DFT results

Calculations on CsHgTlCl6 in P312 with hybrid DFT (HSE06) yield a volume of the conventional unit cell (9 atoms) of 321.9 Å³ and a volume per atom of 35.77 Å³. With DFT (PBEsol), we obtain for Mg2Pd3Sn in P-3m1, No. 164 a volume of the conventional unit cell of 96.89 Å³ and a number of atoms in the cell of 6. Calculations on TaNbCoSi2 in Imm2 with DFT-LDA yield a volume of the conventional unit cell of 136.3 Å³ and a number of formula units Z of 2. Calculations on ordered Ge0.5Si0.5O2 in C2, No. 5 with optB88-vdW yield a volume of the conventional unit cell of 345.5 Å³ and a number of atoms in the cell of 24.